When orthorhombic Sr2PdSi3 (strontium palladium silicide) (Fmmm, no. 69) is calculated with r2SCAN, the energy above hull is 0.0 meV/atom, the cohesive energy is 4.32 eV/atom, the states at Fermi level is 0.35 per eV per atom, the unenhanced Sommerfeld coefficient is 4.98 mJ/(mol K²) and the density is 4.38 g/cm³.

We ran r2SCAN on monoclinic intermetallic FePd3Pt2 (P21/m, no. 11) and found that its energy above hull is 28 meV/atom, its cohesive energy is 4.88 eV/atom, its states at Fermi level is 0.78 per eV per atom, its unenhanced Sommerfeld coefficient is 11.04 mJ/(mol K²), its density is 14.4 g/cm³ and its formation energy with spin-orbit coupling is -0.152 eV/atom.

We ran r2SCAN on cubic intermetallic Co3Al (Fm-3m, no. 225) and found that its energy above hull is 43 meV/atom, its cohesive energy is 4.67 eV/atom, its states at Fermi level is 0.71 per eV per atom, its unenhanced Sommerfeld coefficient is 6.72 mJ/(mol K²) and its density is 7.48 g/cm³.

When orthorhombic Hf3NbB4 (hafnium niobium boride) (Amm2, no. 38) is calculated with r2SCAN, the energy above hull is 23 meV/atom, the cohesive energy is 7.08 eV/atom, the states at Fermi level is 0.38 per eV per atom, the unenhanced Sommerfeld coefficient is 7.12 mJ/(mol K²), the density is 11.16 g/cm³ and the formation energy with spin-orbit coupling is -0.797 eV/atom.

We ran r2SCAN, harmonic on BaCa9Ir20 (P-3m1) and found that its ratio of the lowest phonon gap's upper edge to its lower (1 if there is no gap) by r2SCAN is 1.03, its zero-point energy by r2SCAN is 26.8 meV per atom and its vibrational entropy at 298 K by r2SCAN is 1095 J/(mol K).

When trigonal intermetallic Ti2PdBi (P-3m1, no. 164) is calculated with r2SCAN+rVV10, the energy above hull is 69 meV/atom, the cohesive energy is 4.55 eV/atom, the states at Fermi level is 0.62 per eV per atom, the unenhanced Sommerfeld coefficient is 5.84 mJ/(mol K²), the density is 8.17 g/cm³ and the formation energy with spin-orbit coupling is -0.326 eV/atom.

When orthorhombic Pt2AlCrO8 (platinum aluminum chromium oxide) (Immm, no. 71) is calculated with r2SCAN, the vibrational entropy (50 K) is 6 J/(mol K), the vibrational entropy (100 K) is 30 J/(mol K), the vibrational entropy (200 K) is 101 J/(mol K), the vibrational entropy (298 K) is 172 J/(mol K), the vibrational entropy (600 K) is 342 J/(mol K) and the vibrational entropy (1000 K) is 485 J/(mol K).

When Cu3Au-type VIr3 is calculated with PBEsol, the lowest optical phonon at the zone centre (negative if imaginary) is 123.7 cm⁻¹, the mean linear thermal expansion coefficient at 300 K is 6.594 10⁻⁶/K, the mean Grüneisen parameter at 300 K is 2.427, the heat capacity at constant pressure at 300 K is 97.40 J/(mol K) and the entropy at 298.15 K is 130.48 J/(mol K).